Simulation summary

When InGeS3 [P-31m] is calculated with r2SCAN+rVV10, the elastic constant C11 is 123 GPa, the elastic constant C12 is 38.4 GPa, the elastic constant C13 is 9.3 GPa, the elastic constant C33 is 32.4 GPa, the elastic constant C44 is 6.7 GPa and the elastic constant C15 is 2.4 GPa.

When Pt9VZr2 [No. 123] is calculated with DFT-r2SCAN, the vanadium site moment is 1.78 Bohr magnetons.

When the (100) SC16 AsGa surface is calculated with r2SCAN+rVV10, the surface ionization potential is 4.96 eV. In experiments on AsGa (F-43m), the surface ionisation energy is 5.54 eV ((100) face, average over various surface reconstructions).

We ran DFT-r2SCAN on S6Sc5 [No. 12] and found that its crystallographic density D_x is 3.31 g/cm^3, its energy above the convex hull of competing phases is -30 meV per atom, its cohesive energy E_c is 5.65 eV per atom and its DOS(E_F) is 0.43 per eV per atom.

We ran DFT-r2SCAN on Ca3AuGa2 [Cmmm] and found that its reflectance at 450 nm is 49 %, its reflectance at 550 nm is 64 %, its reflectance at 633 nm is 68 % and its reflectance at 650 nm is 69 %.

When La3RhPd2Sn3 [P-62m] is calculated with DFT-r2SCAN, the N(E_F) with SOC is 0.34 per eV per atom.

When CrLi4NbO6 [No. 5] is calculated with r2SCAN+U shifted to the HSE06 gap, the photon energy at which the direct absorption coefficient reaches 1 μm⁻¹ is 4.42 eV, the calculated E_onset − E_g is 0.15 eV, the photon energy at which the direct absorption coefficient reaches 10 μm⁻¹ is 4.63 eV, the direct-transition absorption coefficient α(589 nm) is 0.00 per μm and the η_max of an ideal 0.5 μm thick solar cell (direct transitions only) is 0.0 %.

When Pt3Rh3Zn2 [No. 47] is calculated with DFT-r2SCAN, the absorption cross section per particle volume (C_abs/V) for a small sphere immersed in water, 400 to 700 nm is 15 μm²/μm³ and the absorption cross section per particle volume (C_abs/V) for a small sphere immersed in water, 700 to 1350 nm is 2.4 μm²/μm³.